DFT results

Formula; Space group; System; Theory; Remark; Result
quartz (SiO2); P3_221, No. 154; pair made of a Mg substitutional on Si and the Cu interstitial (Mg_Si–Cu_i); DFT-HSE06; "Mg_Si–Cu_i can rearrange into a lower defect; shallow levels aren't counted"; max. stable charge state 2 e
monoclinic ZrO2; P21/c; F on O's site next to interstitial H; DFT-HSE06; shallow levels aren't counted; "max. stable charge state 2 e; lowest stable charge state 0 e"
corundum (Al2O3); -; pair made of an Y substitutional on Al and a Zn substitutional on Al (Y_Al–Zn_Al); DFT-HSE06; shallow levels aren't counted; "max. stable charge state 2 e; lowest stable charge state -1 e"
rutile (TiO2); -; pair made of a F substitutional on O and a Mg substitutional on Ti (F_O–Mg_Ti); DFT-HSE06; "sensitive to the host's soft mode; the host may rearrange around F_O–Mg_Ti(+1); shallow levels aren't counted"; max. stable charge state 1 e
monoclinic HfO2; P21/c; Mg on Hf's site next to Sr on Hf's site; DFT-HSE06; "the host may rearrange around Mg_Hf–Sr_Hf(+1); a lower state of Mg_Hf–Sr_Hf(+1) may be missing; shallow levels aren't counted"; max. stable charge state 1 e
α-quartz GeO2; P3121; N on O's site next to N on O's site; DFT-HSE06; "the host may rearrange around N_O–N_O(+2); shallow levels aren't counted"; max. stable charge state 2 e